Computed values

## SrTaO2N (Ima2)
r²SCAN results
mean ε∞: 6.77

## Ag2CdSnSeS3 (Cm)
r2SCAN+rVV10 and r2SCAN results
mean ε∞: 7.41